First-principles data

Formula, Space group, Functional, Result
Ca2Te2O7, "Cm, no. 8", r2SCAN meta-GGA, Froehlich coupling parameter of the electron polaron 4.21; binding energy of the electron polaron 222 meV; polaronic electron mass 3.8 mₑ; valence-band Fröhlich constant 6.61; mean LO phonon frequency ω_LO 50 meV
Ga8O5(BO4)(BO3)3, "Cm, no. 8", r2SCAN meta-GGA, Froehlich coupling parameter of the electron polaron 1.89; binding energy of the electron polaron 146 meV; polaronic electron mass 0.61 mₑ; valence-band Fröhlich constant 13.8; mean LO phonon frequency ω_LO 75 meV
MgCd4S5, R3m, r2SCAN+rVV10 and r2SCAN, Froehlich coupling parameter of the electron polaron 0.605; binding energy of the electron polaron 24 meV; polaronic electron mass 0.20 mₑ; valence-band Fröhlich constant 1.55; E_b (hole polaron) 62 meV
BaAgScSeS2, "Cmcm, no. 63", r2SCAN meta-GGA, Froehlich coupling parameter of the electron polaron 2.51; binding energy of the electron polaron 74 meV; polaronic electron mass 1.8 mₑ; valence-band Fröhlich constant 2.13; E_b (hole polaron) 62 meV; polaron effective mass m_p* (holes) 1.1 mₑ
ZnInON, "Pmc2_1, no. 26", r2SCAN meta-GGA, Froehlich coupling parameter of the electron polaron 0.304; binding energy of the electron polaron 18 meV; polaronic electron mass 0.091 mₑ; valence-band Fröhlich constant 1.69; E_b (hole polaron) 104 meV; polaron effective mass m_p* (holes) 2.9 mₑ
KBiO2, "C2/c, no. 15", r2SCAN meta-GGA, Froehlich coupling parameter of the electron polaron 2.24; binding energy of the electron polaron 113 meV; polaronic electron mass 0.99 mₑ; valence-band Fröhlich constant 3.34; E_b (hole polaron) 166 meV; polaron effective mass m_p* (holes) 3.1 mₑ
Li3GaN2, Ia-3, r2SCAN meta-GGA, Froehlich coupling parameter of the electron polaron 0.902; binding energy of the electron polaron 76 meV; polaronic electron mass 0.42 mₑ; valence-band Fröhlich constant 1.74; E_b (hole polaron) 148 meV; polaron effective mass m_p* (holes) 1.9 mₑ
Ba2Sc2(B2O5)(BO3)2, "C2/c, no. 15", r2SCAN meta-GGA, Froehlich coupling parameter of the electron polaron 5.93; valence-band Fröhlich constant 7.18; mean LO phonon frequency ω_LO 58 meV